| Crystal | Symmetry | Method | Result |
|---|---|---|---|
| Sr2PdPtO6 | P312 | r²SCAN | volume of the unit cell 153.2 Å³; number of formula units Z 1 |
| CaTi2N3 | P-3m1 | r²SCAN | unit cell volume (6 atoms) 64.50 Å³ |